When Cr8Ni3Al in C2/m is calculated with r2SCAN, the cell volume V (48 atoms) is 592.3 Å³.

We ran OFR2 on CdAuSb in P63mc and found that its cell volume V is 139.2 Å³ and its number of atoms in the cell is 6.

When Mg31Zn8RuO40 in P4/mmm is calculated with r2SCAN, the cell volume V is 752.0 Å³ and the number of formula units Z is 1.

We ran r2SCAN on Ca2Rh3Ir2B4 in Fmmm and found that its cell volume V (44 atoms) is 604.6 Å³ and its volume per atom is 13.74 Å³.

We ran SevenNet-0 (machine-learned potential) on Cs3TeO4F in P-43m and found that its cell volume V is 248.9 Å³ and its number of formula units Z is 1.

We ran r²SCAN+D3(BJ)+SOC on Sn3TaC in Pm-3m and found that its cell volume V (Z = 1) is 96.86 Å³ and its volume per atom is 19.37 Å³.

When 4H-ZnS in P63mc is calculated with r2SCAN, the cell volume V (8 atoms) is 156.6 Å³.

We ran r²SCAN+rVV10 on B2 NiGa in Pm-3m and found that its cell volume V (Z = 1) is 23.60 Å³.